Computed values

Crystal; Space group; Functional; Computed band gap [eV]
(N2)(N2O4); P4_2/mnm, #136; HSE; 4.66